First-principles data

According to r2SCAN, Ag3(SO4)F (space group No. 215) has an electron Fröhlich coupling constant of 2.32, an electron polaron binding energy of 92 meV, an electron polaron effective mass of 0.68 m_0, a hole–LO-phonon Fröhlich coupling α_h of 4.18, an E_b (hole polaron) of 170 meV and a polaronic hole mass of 3.8 m_0.
According to r2SCAN+rVV10 and r2SCAN, ordered Cd0.5Zn0.5Te0.5Se0.5 (space group No. 24) has an electron Fröhlich coupling constant of 0.321, an electron polaron binding energy of 8.0 meV, an electron polaron effective mass of 0.11 m_0, a hole–LO-phonon Fröhlich coupling α_h of 0.697, an E_b (hole polaron) of 17 meV and an effective LO phonon energy ħω_LO of 25 meV.
According to r2SCAN, Bi2O3 (space group No. 14) has an electron Fröhlich coupling constant of 2.86, an electron polaron binding energy of 134 meV, an electron polaron effective mass of 1.9 m_0, a hole–LO-phonon Fröhlich coupling α_h of 3.82, an E_b (hole polaron) of 181 meV and a polaronic hole mass of 4.6 m_0.
According to r2SCAN, CaAlF5 (space group No. 14) has an electron Fröhlich coupling constant of 4.11, an electron polaron binding energy of 252 meV, an electron polaron effective mass of 1.5 m_0, a hole–LO-phonon Fröhlich coupling α_h of 18.0 and an effective LO phonon energy ħω_LO of 58 meV.
At the r2SCAN level, AgScSeS (space group R3m) shows an electron Fröhlich coupling constant of 1.25, an electron polaron binding energy of 41 meV, an electron polaron effective mass of 1.0 m_0, a hole–LO-phonon Fröhlich coupling α_h of 0.935, an E_b (hole polaron) of 31 meV and a polaronic hole mass of 0.66 m_0.
At the r2SCAN level, Zr3O3N2 (space group No. 36) shows an electron Fröhlich coupling constant of 2.49, an electron polaron binding energy of 216 meV, a hole–LO-phonon Fröhlich coupling α_h of 2.72, an E_b (hole polaron) of 240 meV and an effective LO phonon energy ħω_LO of 84 meV.
At the r2SCAN level, Rb2SiF6 (space group No. 225) shows an electron Fröhlich coupling constant of 5.11, an electron polaron binding energy of 179 meV, an electron polaron effective mass of 2.2 m_0, a hole–LO-phonon Fröhlich coupling α_h of 25.1 and an effective LO phonon energy ħω_LO of 32 meV.